First-principles data

Calculations on tetragonal MnZr5Sb2 in No. 140 with r²SCAN yield a mean Bader charge (Zr) of 0.97 e, a mean Bader charge (Mn) of -1.38 e and a mean Bader charge (Sb) of -1.72 e.